DFT results

Formula & Theory & Spin moment per Yb atom [μB] \\
\hline
cubic double perovskite Ba$_{2}$YbTaO$_{6}$ & r2SCANh & 0.98 \\
α-KYbW$_{2}$O$_{8}$ & revPBE & 0.81 \\